Calculated properties

Calculations on amorphous Co71B22Zr7 with DFT-r2SCAN (remark: a learned potential made the glass; this method failed its lab check) yield a vibrational thermal conductivity κ_vib (300 K) of 0.85 W/m·K.
Calculations on Fe0.58Co0.16Zr0.05B0.21 glass with DFT-r2SCAN (remark: a learned potential made the glass; this method failed its lab check) yield a vibrational thermal conductivity κ_vib (300 K) of 0.84 W/m·K.
Calculations on Ga0.75Fe0.188Co0.062 glass with DFT-r2SCAN (remark: a learned potential made the glass; this method failed its lab check) yield a vibrational thermal conductivity κ_vib (300 K) of 0.59 W/m·K.